{"formula": "Heusler Ni2MnSn", "sg": "Fm-3m", "xc": "RPBE", "magnetic moment [μB/formula unit]": 4.18}
{"formula": "AgCuI2", "sg": "No. 115", "xc": "r2SCAN+rVV10", "magnetic moment [μB per formula unit]": 0.00}
{"formula": "Fe2V2O7", "sg": "No. 15", "xc": "r2SCAN+U", "net moment [μB/formula unit]": 0.00}
{"formula": "Cs2CuFeF6", "sg": "P-3m1", "xc": "DFT (r2SCAN)", "remark": "another spin order may be lower", "net magnetic moment per formula unit [μB]": 5.0}
{"formula": "K3NdIr2O9", "sg": "No. 194", "xc": "DFT (r2SCAN)", "remark": "4f moments left out", "net moment [μB/formula unit]": 0.00}
{"formula": "NiZrO3", "sg": "Pnma", "xc": "r2SCAN+U", "magnetic moment [μB per formula unit]": 0.00}
{"formula": "CuTe2Cl", "sg": "P21212", "xc": "r2SCAN+rVV10", "magnetic moment [μB/formula unit]": 0.00}
{"formula": "MgNi5", "sg": "No. 65", "xc": "hybrid DFT (HSE06)", "net moment [μB per formula unit]": 3.28}
{"formula": "Li8MgNi", "sg": "R-3m", "xc": "DFT (r2SCAN)", "total magnetic moment [μB per formula unit]": 0.00}
{"formula": "(H3O)KSO4", "sg": "No. 14", "xc": "r2SCAN+rVV10", "total spin moment per formula unit [μB]": 0.00}
{"formula": "SnPN3", "sg": "No. 4", "xc": "DFT (r2SCAN)", "total magnetic moment [μB per formula unit]": 0.00}
{"formula": "VZrPtS6", "sg": "No. 156", "xc": "sX-LDA", "remark": "another spin order may be lower", "total magnetic moment per formula unit [μB]": 1.01}
{"formula": "Mo2CrPdN", "sg": "P4/mmm", "xc": "hybrid DFT (HSE06)", "remark": "doubtful; another spin order may be lower", "net magnetic moment [μB/formula unit]": 1.16}
{"formula": "Mn8Ru4SiGe3", "sg": "No. 215", "xc": "rev-vdW-DF2", "remark": "doubtful; another spin order may be lower", "magnetic moment per formula unit [μB]": 8.08}
{"formula": "Ni5Al4Sn", "sg": "No. 123", "xc": "DFT-PBEsol", "magnetic moment [μB per formula unit]": 0.00}
{"formula": "Y8C3O2", "sg": "No. 12", "xc": "DFT (r2SCAN)", "total spin moment [μB/formula unit]": 0.00}
{"formula": "PaIBr2", "sg": "No. 44", "xc": "r2SCAN+rVV10", "magnetic moment [μB/formula unit]": 0.00}
{"formula": "SnReO3", "sg": "No. 148", "xc": "r2SCAN+rVV10", "net magnetic moment [μB per formula unit]": 0.00}
{"formula": "BeAlB2", "sg": "Cmcm", "xc": "r2SCAN+rVV10", "total magnetic moment per formula unit [μB]": 0.00}
{"formula": "Mn2Ti3O8", "sg": "C2/m", "xc": "hybrid DFT (HSE06)", "magnetic moment [μB per formula unit]": 0.00}
{"formula": "KBa4O5", "sg": "Immm", "xc": "DFT-PBEsol", "remark": "the magnetic order is undecided", "net magnetic moment per formula unit [μB]": 0.94}
{"formula": "SrCaNi4F12", "sg": "No. 12", "xc": "TM", "remark": "another spin order may be lower", "total magnetic moment [μB/formula unit]": 8.00}
{"formula": "EuTe", "sg": "No. 225", "xc": "r2SCAN+D4", "magnetic moment [μB/formula unit]": 6.99}
{"formula": "La6SiTe7", "sg": "No. 146", "xc": "r2SCAN+rVV10", "net magnetic moment [μB/formula unit]": 0.00}